Simulation summary

* HfNi5As [P4/mmm], on the lattice of TiNi5As: PBEsol+DMFT linear specific heat coefficient γ 9.996 mJ/(mol K²)
* W2MoSi2 [P4/mbm]: PBEsol+DMFT linear specific heat coefficient γ 7.520 mJ/(mol K²)
* Zr3Co3Zn2Hg [Amm2], -4.5% biaxial strain in the (001) plane: PBEsol+DMFT linear specific heat coefficient γ 21.141 mJ/(mol K²)
* CrRu3 [Pmmn], (001) surface plane, 4.6 Å film: PBEsol+DMFT linear specific heat coefficient γ 15.224 mJ/(mol K²)
* PdO2F5 [P1], +2.4% uniaxial strain along [001], other dimensions held: PBEsol+DMFT linear specific heat coefficient γ 37.304 mJ/(mol K²)
* Ru6CoCu [Pm-3], on the lattice of Ru6CoAg: PBEsol+DMFT linear specific heat coefficient γ 58.168 mJ/(mol K²)
* orthorhombic CrB: PBEsol+DMFT linear specific heat coefficient γ 4.084 mJ/(mol K²)
* NbMo [Pm-3m]: PBEsol+DMFT linear specific heat coefficient γ 2.954 mJ/(mol K²); vs experiment: Nb0.5Mo0.5 (alloy, bcc, Im-3m): Sommerfeld coefficient 2.01 mJ/(mol K²)